NbN2 (niobium dinitride) [#12]
functional: r2SCAN
density ρ: 4.35 g/cm³
formation energy ΔEcp relative to the most competing phases: 47 meV per atom
cohesive energy (E_coh): 6.25 eV per atom

melt-quenched amorphous Ni-W-B (20 at.% W and 17 at.% B, balance Ni)
functional: r2SCAN
remark: a learned potential made the glass
density ρ: 11.6 g/cm³

Mg4Ni2GeO8 [I4/mmm]
functional: r2SCAN
density ρ: 4.73 g/cm³
formation energy ΔEcp relative to the most competing phases: 12 meV per atom
cohesive energy (E_coh): 5.15 eV per atom

LaNi7Pt24 [#221]
functional: r2SCAN
density ρ: 18.13 g/cm³
formation energy ΔEcp relative to the most competing phases: 104 meV per atom
cohesive energy (E_coh): 5.54 eV per atom
density of states at the Fermi level: 0.99 per eV per atom

Ga2AlPSb2 [#119]
functional: PBEsol
density ρ: 5.932 g/cm³
average nearest-neighbor distance: 2.694 angstrom
unit-cell edge length a: 5.252 angstrom
c: 8.949 angstrom
mean P-site bond distance (CN = 6): 2.753 angstrom

GdCu18In8Ga9O36 [#164]
functional: r2SCAN
density ρ: 6.37 g/cm³
formation energy ΔEcp relative to the most competing phases: 87 meV per atom
cohesive energy (E_coh): 4.48 eV per atom

MgAu3Al5 [C2/c]
functional: r2SCAN
density ρ: 7.46 g/cm³
formation energy ΔEcp relative to the most competing phases: 20 meV per atom
cohesive energy (E_coh): 3.79 eV per atom
density of states at the Fermi level: 0.31 per eV per atom

Ca2Pt(OH)2S2 [#12]
functional: r2SCAN
density ρ: 4.24 g/cm³
formation energy ΔEcp relative to the most competing phases: 97 meV per atom
cohesive energy (E_coh): 4.59 eV per atom

V3B7 [#166], no spin
functional: r2SCAN
density ρ: 4.89 g/cm³
cohesive energy (E_coh): 6.39 eV per atom
density of states at the Fermi level: 0.303 per eV per atom

Ca2NiCoN2 [P42/mnm]
functional: r2SCAN
density ρ: 4.25 g/cm³

ZrTi2In4 [#139]
functional: r2SCAN
density ρ: 7.36 g/cm³

CoNbO3 [#148]
functional: r2SCAN
remark: not the ground state
density ρ: 6.034 g/cm³
average nearest-neighbor distance: 1.991 angstrom
unit-cell edge length a: 5.292 angstrom
c: 13.61 angstrom
mean Nb-site bond distance (CN = 6): 2.038 angstrom